Computed values

LuScIn2 in P4/mmm
functional: hybrid DFT (HSE06)
calculated band gap: 0.00 eV